Simulation summary

- tetragonal MgLa3Ce3Sn (P-4m2, tetragonal), (110) in-plane biaxial strain of +3%, no out-of-plane cell relaxation: SevenNet-l3i5 (machine-learned potential) strain energy per atom 12.38 meV atom⁻¹, mean in-plane normal stress in the tension-positive convention 2.018 GPa
- 2H-WSe2 (P63/mmc, hexagonal), uniaxially strained by +1% along [11-20]: GFN1-xTB (tight binding) strain energy per atom 1.021 meV atom⁻¹, axial stress under uniaxial loading (tensile positive) 1.708 GPa
- tetragonal IrRh6In (P4/mmm, tetragonal), uniaxially strained by +3% along [001]: PET-OMAD-S (machine-learned potential) strain energy per atom 9.735 meV atom⁻¹, axial stress under uniaxial loading (tensile positive) 7.326 GPa
- cubic Mg2Si, uniaxially strained by +2.4% along [111]: PET-MAD-S 1.6 (machine-learned potential) strain energy per atom 4.162 meV atom⁻¹, axial stress under uniaxial loading (tensile positive) 2.541 GPa